## Dy5Au2Bi in #140
DFT-r2SCAN results
number of electrons per f.u. not assigned to any atom: 0.11

## LaYO2Te in #107
DFT-r2SCAN results
rms displacement of Te along c at 298 K: 0.097 angstrom
square root of the mean-square displacement (MSD) of Te along an axis normal to c at 298 K: 0.111 angstrom

## InTeI in #14
r2SCAN shifted to the HSE06 gap with spin–orbit coupling results
long-wavelength refractive index: 2.53
ε∞: 6.40
n(589 nm): 2.90
double refraction at long wavelengths: 0.183
optical birefringence at 589 nm: 0.310
direct absorption edge (α = 1 μm⁻¹): 2.27 eV

## RbBaSnNbO6 in #129
Boltzmann equation in r2SCAN results
ratio of coherence conductivity κc to total lattice thermal conductivity κL at room temperature (BTE with the r2SCAN functional): 5.00 %
highest-to-lowest directional ratio of lattice thermal conductivity κl at room temperature obtained by solving the BTE with r2SCAN force constants: 1.19
lowest directional κL at room temperature (r2SCAN, phonon BTE): 8.94 W/m·K
mean phonon Γ/ω at room temperature (r2SCAN BTE): 1.60 %
mean phonon thermal conductivity at room temperature calculated with the r2SCAN functional: 10.1 W/m·K